DFT results

compound	space group	functional	result
monoclinic SmNd2Tl3Se6	#12	r²SCAN+rVV10	CBM effective mass 0.72 m0
rhombohedral NbBi2CaO6	#146	HSE06	N(E) within ~0.2 eV of EF 0.147 states/eV per atom